Simulation summary

Compound  Space group  Case  Functional  Result
trigonal BaLaZn2Sb2  P-3m1, trigonal  -  DFT-PBEsol  DOS within ~0.2 eV of E_F 0.634 states/eV per atom; G_H 36.10 GPa; modulus of elasticity (Hill average) 87.82 GPa; single-crystal elastic constant C11 112.0 GPa; single-crystal elastic constant C12 26.38 GPa; single-crystal elastic constant C13 32.32 GPa
tetragonal Ti5Co4Pt  P4/mmm, tetragonal  -  DFT-PBEsol  DOS within ~0.2 eV of E_F 1.109 states/eV per atom; degree of spin polarisation around E_F 15.11 %; maximum spin magnetic moment on a single atom 0.599 μ_B
V4CrMn  P4/mmm  (110) surface, 6.1 Å film  HSE12s  DOS within ~0.2 eV of E_F 1.073 states/eV per atom
hexagonal titanium nitride  P63/mmc, hexagonal  started as P63/mmc  DFT (LDA)  DOS within ~0.2 eV of E_F 0.500 states/eV per atom; average Fermi velocity 4.746 10⁵ m/s
hexagonal Nb4Al3  P6/mmm, hexagonal  -  LDA (VWN)  DOS within ~0.2 eV of E_F 0.955 states/eV per atom
cubic Sc2Zr6SO  Fm-3m, cubic  -  DFT (LDA)  DOS within ~0.2 eV of E_F 0.753 states/eV per atom
hexagonal Zr2VCo3  P63/mmc, hexagonal  (10-10) surface plane, 4.3 Å film  DFT-PBEsol  DOS within ~0.2 eV of E_F 1.445 states/eV per atom; degree of spin polarisation around E_F 2.52 %; maximum spin magnetic moment on a single atom 0.716 μ_B
tetragonal FePdCu2  P4mm, tetragonal  +2% uniaxial strain along [100]  DFT-r2SCAN  DOS within ~0.2 eV of E_F 0.507 states/eV per atom; average Fermi velocity 4.839 10⁵ m/s; degree of spin polarisation around E_F -45.45 %; maximum spin magnetic moment on a single atom 3.202 μ_B; ΔE vs. the undeformed cell 1.933 meV/atom; uniaxial stress (tension positive) 2.417 GPa
orthorhombic YGa2  Cmcm, orthorhombic  -  DFT-HSE06  DOS within ~0.2 eV of E_F 0.366 states/eV per atom
trigonal NiAg3In2  P-3m1, trigonal  -  HISS  DOS within ~0.2 eV of E_F 0.244 states/eV per atom
hexagonal MgSc2N  P63/mmc, hexagonal  -1.5% biaxial strain in the (0001) plane  DFT-HSE06  DOS within ~0.2 eV of E_F 0.674 states/eV per atom
tetragonal RuWCN  I41md, tetragonal  on the lattice of TiWCN  rev-vdW-DF2  DOS within ~0.2 eV of E_F 0.889 states/eV per atom